Calculated properties

Compound & Space group & System & Functional & Seebeck coefficient with 10²¹ electrons per cm³ at 600 K from the bands alone [μV/K] & Seebeck coefficient with 10²¹ holes per cm³ at 600 K from the bands alone [μV/K] \\
\hline
ThNa2P2 & P-3m1 & temperature: 600, doping: 21 & a constant relaxation time in r2SCAN with spin-orbit coupling & -146 & 196 \\